Computed values

tetragonal PbPd₂Tb₂ (P4/mbm) by r2SCAN -> bulk modulus 91 GPa
monoclinic GaLuO₃ (P2₁/c) by r2SCANh -> static dielectric constant ε0 10.2
monoclinic Nb6C5 (C2/m), dilute Al solute by r2SCAN (remark: it replaces Nb) -> ΔH_sol at saturation 1.20 eV, misfit volume ΔV -2.6 Å³ per solute atom
triclinic SnInSe₃ (P1̄) by r2SCAN+rVV10 -> mean atomic volume 27.5 Å³ per atom
FrCsRhF5 (Pmmm) by HSE06 -> electron effective mass 0.73 m_e
monoclinic Zn₄Mg₂Sr₃ (C2/m) by r2SCAN -> bulk modulus 30 GPa
monoclinic TaMnCa₂O₆ (P2₁/c) by r2SCAN+U -> mean Mn spin magnetic moment including the spin polarization it induces 4 Bohr magnetons
monoclinic RuTlF₅ (C2/c) by HSE06 -> calculated bandgap energy 2.37 eV
Ba2GaSbO6 (Fm-3m), at 300 K by r2SCAN -> frequency at which the normalised accumulated lattice thermal conductivity reaches 50% 81 1/cm, frequency at which the normalised accumulated lattice thermal conductivity reaches 90% 263 1/cm
cubic Ni₅Ta (F4̄3m) by r2SCAN -> spin polarization P of the electric current (P < 0 for minority spin) 0.00 %, ħω_p (minimum over directions) 3.38 eV, maximum plasma frequency over all directions 3.38 eV, resistivity–MFP product 11.9 10⁻¹⁶ Ω m², ρ × λ (best axis) 11.9 10⁻¹⁶ Ω m², (ρλ)_max (worst axis) 11.9 10⁻¹⁶ Ω m²
tetragonal ZnRhHfSc (P4mm) by r2SCAN -> perceptual lightness L* 77, color coordinate a* 1, b* 5, C* 5
tetragonal CuRe₈Ti₅ (P4/mmm) by Meep, on r2SCAN -> wire-grid polarizer extinction ratio at 365 nm 46.7 dB, WGP transmittance at 365 nm 60 %